formula  space group  functional  result
Zr₅Rh  C2/m  r²SCAN  cell volume V (12 atoms) 254.6 Å³
CaMoO4  Cmcm  r²SCAN  conventional cell volume 351.8 Å³; number of formula units Z 4